Computed values

Q: What does GGA-PBE give for Fe2CoNi (space group P-6m2) (remark: another spin order may be lower)?
A: The magnetic moment per formula unit is 6.32 μB.

Q: What does r2SCAN+U give for LiGdTi2O6 (space group Pmn2_1) (remark: the magnetic order is undecided)?
A: The magnetic moment per formula unit is 7.0 μB.